Task: estimate the DFT-r2SCAN result for RuPdAl2 [P4/mmm] (remark: doubtful: the cell and its end members may not have kept one structure).
Answer: mixing energy relative to PdAl and RuAl in the Pm-3m structure -96.28 meV per atom